Simulation summary

Crystal, Space group, Method, Result
CuTa2Se5, No. 63, r2SCAN+rVV10, energy above hull 55 meV/atom; cohesive energy 5.03 eV/atom; states at Fermi level 0.47 per eV per atom; unenhanced Sommerfeld coefficient 8.88 mJ/(mol K²); density 7.55 g/cm³; formation energy with spin-orbit coupling -0.737 eV/atom
Ti2Ta3B6, No. 65, r2SCAN meta-GGA, energy above hull 26 meV/atom; cohesive energy 7.34 eV/atom; states at Fermi level 0.18 per eV per atom; unenhanced Sommerfeld coefficient 4.6 mJ/(mol K²); density 10.27 g/cm³; formation energy with spin-orbit coupling -0.937 eV/atom
Ba5LaTe6, No. 12, r2SCAN+rVV10, energy above hull 20 meV/atom; cohesive energy 4.58 eV/atom; states at Fermi level 0.27 per eV per atom; unenhanced Sommerfeld coefficient 7.6 mJ/(mol K²); density 5.37 g/cm³; formation energy with spin-orbit coupling -2.042 eV/atom
Sc3Ti, No. 194, r2SCAN meta-GGA, energy above hull 80 meV/atom; cohesive energy 4.11 eV/atom; states at Fermi level 1.19 per eV per atom; unenhanced Sommerfeld coefficient 11.24 mJ/(mol K²); density 3.31 g/cm³